1. orthorhombic Ca$_{3}$Ag$_{2}$Zn in Cmmm: r2SCAN volume per atom 24.8 Å³/atom
2. hexagonal LaPd$_{3}$Al$_{2}$ in P6/mmm: r2SCAN B$_{0}$ 124 GPa